SiBi3O7 (C2221) by MACE-MPA-0 (machine-learned potential) => unit cell volume (Z = 4) 608.1 Å³